First-principles data

Zn3CaO4 (No. 38) by DFT-PBEsol => unit cell volume 216.3 Å³, number of formula units Z 2
Sn2GeZnS4 (No. 6) by r2SCAN+rVV10 => unit cell volume 185.7 Å³, number of formula units Z 1
InHg2CuS4 (No. 31) by DFT-r2SCAN => unit cell volume (Z = 2) 376.5 Å³, volume per atom 23.53 Å³
GaBN2 (No. 156) by DFT-PBEsol => unit cell volume 102.7 Å³, number of atoms in the cell 12
Fe2CoMn (R-3m) by DFT-PBEsol (remark: doubtful) => unit cell volume (hexagonal axes) 123.2 Å³, number of formula units Z 3, volume per atom 10.26 Å³
Sc3MnSe6 (No. 148) by DFT-r2SCAN => unit cell volume (hexagonal axes, 60 atoms) 1436 Å³
delafossite silver chromite by MACE-MPA-0 (machine-learned potential) (remark: not the ground state) => unit cell volume (hexagonal axes) 152.3 Å³, number of formula units Z 3
L12 TiNi3 (Pm-3m) by DFT-PBEsol => unit cell volume (Z = 1) 45.15 Å³
ordered Ge0.25Si0.75 (No. 12) by DFT-r2SCAN => unit cell volume 331.8 Å³, number of atoms in the cell 16, volume per atom 20.74 Å³
Rh3Ti (No. 221) by DFT-r2SCAN => unit cell volume (4 atoms) 55.76 Å³
Sc2LaSbO6 (No. 155) by DFT-PBE => unit cell volume (hexagonal axes) 400.9 Å³, number of formula units Z 3, volume per atom 13.36 Å³
AlNiTi (No. 194) by DFT-PBEsol => unit cell volume (6 atoms) 80.77 Å³